Calculated properties

formula; space group; theory; result
Sc-Hf-Zr compound Sc2Hf3Zr2; C2/m; r²SCAN; "elastic constant C44 44.8 GPa; elastic constant C55 51.6 GPa; elastic constant C66 56.5 GPa; elastic constant C15 0.0 GPa; elastic constant C25 2.6 GPa; elastic constant C35 2.2 GPa"
K4AgCd3F12; Im-3m; r²SCAN; total magnetic moment per atom 0.00 μ_B/atom
Hf-Co-Zn compound Hf3Co4Zn; R-3m; r²SCAN; "reflectance at a wavelength of 450 nm 49 %; reflectance at a wavelength of 550 nm 48 %; reflectance at a wavelength of 633 nm 47 %; reflectance at a wavelength of 650 nm 48 %"
calcium silver phosphide Ca2AgP; P21/m; r²SCAN; "effective electron mass at 2° to the ab-plane normal 0.13 m₀; electron mass parallel to the b-axis 1.0 m₀; m_e* (2° from [100]) 1.0 m₀"
Hf-Pd-Pt compound Hf2Pd3Pt3; Pmmm; r²SCAN; "modulus of rigidity (G) 106 GPa; Young's modulus (Y) 274 GPa; transverse contraction ratio 0.30; calculated density 16.4 g/cm^3; modulus of hydrostatic compression 223 GPa; universal anisotropy index A^U 0.21"
lanthanum plutonium sulfide La3PuS4; C2/m; r²SCAN; "shortest Pu–S bond length 2.86 Å; shortest La–S bond length 2.92 Å"
Ba-Au-In compound BaAu4In4; P42/nmc; r²SCAN; "bare plasma frequency ω_pl 4.63 eV; rms electron group velocity at E_F 6.98 ×10⁵ m/s; figure of merit ρ_0λ 17.5 ×10⁻¹⁶ Ω m²; minimum unscreened plasma frequency 4.07 eV; largest principal plasma frequency 4.89 eV; ρλ product along the best axis 15.8 ×10⁻¹⁶ Ω m²"
sodium uranium oxide Na5UO6; C2/m; r²SCAN; "square root of the a-axis mean-square displacement of O at 298 K 0.096 Å; rms displacement u_rms of O along [010] at T = 298 K 0.095 Å; rms vibrational amplitude of oxygen in the c direction at 298 K 0.094 Å"